First-principles data

| compound | space group | theory | energy distance from the lowest conduction band to the next [eV] | m_h [m_e] | hole density-of-states effective mass [m_e] | N_v at 300 K [cm⁻³] | energy spacing of the two uppermost valence bands [eV] |
|---|---|---|---|---|---|---|---|
| RbNaCeF6 | P-31c | r²SCAN | 0.00 | 24 | 18 | 1.9e+21 | 0.00 |